Simulation summary

| compound | space group | theory | r2SCAN gap without the coupling [eV] |
|---|---|---|---|
| RbLiPdF₆ | P312, #149 | r2SCAN | 2.81 |
| Bi₆WO₁₂ | R3̄, #148 | r2SCAN | 2.71 |
| Rb2NiAs2 | Cmcm | r2SCAN | 0.47 |